Computed values

formula, space group, method, result
CdPd2Sc, Fm-3m, r2SCAN, average Sc Bader charge 1.66 e; average Pd Bader charge -0.91 e; average Cd Bader charge 0.17 e
Ag3Cu, C2/m, r2SCAN, average Cu Bader charge 0.08 e; average Ag Bader charge -0.03 e
Ni2FeAl, I4/mmm, r2SCAN, average Ni Bader charge -1.07 e; average Fe Bader charge 0.32 e; average Al Bader charge 1.82 e
HfNi2B2, I4/mmm, r2SCAN, average Hf Bader charge 1.88 e; average Ni Bader charge -0.22 e; average B Bader charge -0.72 e
CeBa2Li2Se5, C2/m, r2SCAN+rVV10, average Li Bader charge 0.87 e; average Ba Bader charge 1.46 e; average Ce Bader charge 1.84 e; average Se Bader charge -1.30 e
HfPSe, Immm, r2SCAN, average Hf Bader charge 1.91 e; average P Bader charge -0.93 e; average Se Bader charge -0.98 e
Rh4ScGe2, Pnma, r2SCAN, average Sc Bader charge 1.66 e; average Rh Bader charge -0.58 e; average Ge Bader charge 0.33 e
Ni13Co16, I-43m, r2SCAN, average Co Bader charge 0.08 e; average Ni Bader charge -0.10 e
Pt6Pd2Ca2P, Amm2, r2SCAN, average Ca Bader charge 1.49 e; average Pd Bader charge -0.13 e; average Pt Bader charge -0.49 e; average P Bader charge 0.20 e
C18H10FeN6Pd, Pnnm, r2SCAN+rVV10, average Fe Bader charge 1.40 e; average Pd Bader charge 0.66 e; average C Bader charge 0.28 e; average N Bader charge -1.38 e
Au6RhHf2, C2/m, r2SCAN, average Hf Bader charge 1.90 e; average Rh Bader charge -0.60 e; average Au Bader charge -0.53 e
SnMg14Si, P-6m2, r2SCAN, average Mg Bader charge 1.01 e; average Sn Bader charge -3.11 e; average Si Bader charge -3.00 e